Computed values

tetragonal Ba3GeO5 (#140) was studied in r2SCAN+rVV10, where its net magnetic moment equals 0.00 μB/formula unit.

Within r²SCAN, trigonal Mn6CN2 (#162) (remark: other calculations of this phase find no net moment) is found to have a net magnetic moment of 15.19 μB/formula unit.

Within DFT-LDA, trigonal KOs2O6 (#162) is found to have a net magnetic moment of 0.00 μB/formula unit.

orthorhombic TaSe5 (#63) was studied in r2SCAN+rVV10, where its net magnetic moment equals 0.00 μB/formula unit.